Formula, Space group, Case, Theory, Workfunction [eV]
Co3NiAlSi3, P21, "(10-1) surface, no spin", DFT-r2SCAN, 4.84
CaCu5Al7 (0 1 0) surface, "Imm2, #44", "top layer half a plane of Al, then Al and 4 Cu", DFT-r2SCAN, 4.49